CeFeSiN in P4/nmm by r²SCAN → magnetisation 0.57 T, spin polarisation at Fermi level 85 %
tetragonal YAgS₂ in P4̄2₁m, No. 113, on the lattice of YAgSe2 by evGW0@r2SCAN → computed smallest direct gap 2.394 eV
trigonal Ga₂B₂N₃As in P3m1, No. 156 by vdW-DF-cx → density of states within about 0.2 eV of the Fermi level 0.219 states/eV per atom
melt-quenched amorphous Hf₁₈.₆Al₁₃.₇Nb₂.₈O₆₄.₉ by r2SCAN+rVV10 (remark: a learned potential made the glass) → harmonic heat capacity (500 K) 0.434 J/(g K), harmonic heat capacity (600 K) 0.452 J/(g K)
monoclinic BiAs₂InSe₂Te₄ in Pm, No. 6, +1.5% biaxial strain in the (001) plane by r2SCAN+rVV10 → computed smallest direct gap 0.420 eV
tetragonal Sr₂CuOsO₆ in I4/m, No. 87 by DFT-LDA → net moment 0.00 μB per atom
ZnO in P3m1 by r²SCAN → energy above hull 0.0 meV/atom, cohesive energy 3.79 eV/atom, density 5.72 g/cm³ [measured: ZnO (P63mc): cohesive energy 3.78 eV per atom; ZnO (hexagonal (6mm), P63mc): density 5.68 g/cm³ (single crystal)]
orthorhombic BeGeAsP in I2₁2₁2₁, No. 24, at 300 K by r²SCAN → cubic forces at classical thermal displacements percent of harmonic 15, four phonon percent of heat carrying phonons scattering 5, tunnelling percent of conductivity 0.00
triclinic copper sulfate in P1̄, No. 2 by r2SCAN+U → energy above hull 25 meV/atom, density 3.56 g/cm³ [measured: CuSO4 (chalcocyanite, Pnma): density 3.902 g/cm³ (synthetic, from X-ray cell)]
monoclinic Mg₃IrIn in P2₁/m, No. 11 by r²SCAN → energy of formation -0.29 eV per atom
orthorhombic TiGaSi in Cmcm, No. 63, at 6 GPa by r²SCAN → volume 14.3 Å³ per atom
tetragonal Hf₂Ni₂AlSb in I4̄2d, No. 122, conduction electrons by HSE06 with spin–orbit coupling → Seebeck coefficient at 300 K (doping 1e+18 per cm³) -479 μV/K, Seebeck coefficient at 300 K (doping 1e+19 per cm³) -291 μV/K, Seebeck coefficient at 300 K (doping 1e+20 per cm³) -143 μV/K, Seebeck coefficient at 300 K (doping 1e+21 per cm³) -36 μV/K
tetragonal ordered Sr₀.₅Ca₀.₅S in P4/mmm, No. 123, +3% biaxial strain in the (001) plane by HSE → computed smallest direct gap 3.459 eV
melt-quenched amorphous tin-germanium-arsenic-tellurium (8 at.% Sn, 41 at.% Ge, 20 at.% As and 31 at.% Te) by r2SCAN+rVV10 (remark: a learned potential made the glass) → harmonic heat capacity (500 K) 0.262 J/(g K), harmonic heat capacity (600 K) 0.263 J/(g K)
rhombohedral ordered Cd₀.₄Hg₀.₆Te in R3m, No. 160, -2% biaxial strain in the (0001) plane by HISS → computed smallest direct gap 0.772 eV, energy relative to the unstrained cell 7.395 meV/atom, mean in-plane stress, positive in tension -1.734 GPa
MgLa3N in Pmmm, -3% biaxial strain in the (010) plane, other dimensions held by v2-sregTM → density of states within about 0.2 eV of the Fermi level 1.018 states/eV per atom